Computed values

monoclinic Cr₃LiO₈ [#12] by r²SCAN+U -> distance to the next valence band of its spin 0.06 eV